First-principles data

[r²SCAN] cubic CCo3Zn (Pm-3m): volume of the conventional unit cell (Z = 1) = 51.55 Å³
[r2SCAN+D3(BJ)] Hf2TiS3Se3 (Cm): unit cell volume (Z = 2) = 408.0 Å³